{"compound": "Mg-Ta-Be compound MgTa₂Be₃", "space_group": "No. 194", "method": "r²SCAN", "unit-cell volume (12 atoms) [Å³]": 157.2}